First-principles data

GeSi5C6 (Cm) by PBEsol → cell volume 254.4 Å³, number of formula units Z 2
MgGeTiSnO$_{6}$ (R3, no. 146) by PBEsol+U → cell volume (hexagonal axes) 349.4 Å³, number of atoms in the cell 30
Cs2Rb2ZnBi2 (R-3m) by r2SCAN+rVV10 → cell volume (hexagonal axes, Z = 3) 1079 Å³
zinc blende InN by PBEsol → cell volume 124.2 Å³, number of atoms in the cell 8
Zr2Ir3In2 (R-3m) by r2SCAN → cell volume (hexagonal axes, Z = 3) 400.9 Å³
wurtzite CdO by r2SCAN → cell volume (Z = 2) 64.96 Å³, volume per atom 16.24 Å³
GdNi7Au2Ag2 (R-3m) by PBE+U → cell volume (hexagonal axes, 36 atoms) 531.4 Å³, volume per atom 14.76 Å³
TiRhNiCu (Pmmm) by OFR2 → cell volume (4 atoms) 49.93 Å³
Nb$_{2}$FeCo$_{3}$ (P6$_{3}$/mmc, no. 194) by PET-OMat-S (machine-learned potential) → cell volume 153.4 Å³, number of formula units Z 2, volume per atom 12.78 Å³
TaVO$_{5}$ (C2/m, no. 12) by PBE → cell volume (Z = 4) 459.2 Å³
Cu3Nb2O8 (P-1) by r2SCAN → cell volume 149.8 Å³, number of formula units Z 1
YCo6Ge6 (P6/mmm) by PBE → cell volume (13 atoms) 176.8 Å³